crystal; symmetry; functional; result
β1-NiZn; P4/mmm, tetragonal; r²SCAN; "ε″ (interband, 3 eV) 5.6; ε″ (interband, 5 eV) 6.7"
Mg₂Cu₅Zn; P4/mmm, tetragonal; r²SCAN; "ε″ (interband, 3 eV) 13; ε″ (interband, 5 eV) 4.9"
RhO2; Pa-3; r²SCAN; "ε″ (interband, 3 eV) 7.3; ε″ (interband, 5 eV) 13"
PtAu2Sn2Ge2; C2/m; r²SCAN; "ε″ (interband, 3 eV) 14; ε″ (interband, 5 eV) 5.8"
NiRhZnIn; F4̄3m, cubic; r²SCAN; "ε″ (interband, 0.5 eV) 34; ε″ (interband, 0.75 eV) 21; ε″ (interband, 1 eV) 17; ε″ (interband, 1.25 eV) 16; ε″ (interband, 1.5 eV) 18; ε″ (interband, 2 eV) 14"
PtAu₂Sn₂Sb₂; C2/m, monoclinic; r²SCAN; "ε″ (interband, 3 eV) 12; ε″ (interband, 5 eV) 5.1"
CaMg3; Fm-3m; r²SCAN; "ε″ (interband, 3 eV) 5.9; ε″ (interband, 5 eV) 1.5"
Y3Ag2Au; P-3m1; r²SCAN; "ε″ (interband, 0.5 eV) 69; ε″ (interband, 0.75 eV) 55; ε″ (interband, 1 eV) 24; ε″ (interband, 1.25 eV) 11; ε″ (interband, 1.5 eV) 6.8; ε″ (interband, 2 eV) 5.7"
SrAg₂As₂; P4/nmm, tetragonal; r²SCAN; "ε″ (interband, 0.5 eV) 32; ε″ (interband, 0.75 eV) 26; ε″ (interband, 1 eV) 14; ε″ (interband, 1.25 eV) 9.5; ε″ (interband, 1.5 eV) 5.6; ε″ (interband, 2 eV) 4.7"
KPd₂P₂; C2/m, monoclinic; r²SCAN; "ε″ (interband, 3 eV) 6.6; ε″ (interband, 5 eV) 4.6"
γ-TiAl; -; r²SCAN; "ε″ (interband, 3 eV) 13; ε″ (interband, 5 eV) 11"
Ba₃Pd₃Ga₈; Immm, orthorhombic; r²SCAN; "ε″ (interband, 3 eV) 13; ε″ (interband, 5 eV) 6.0"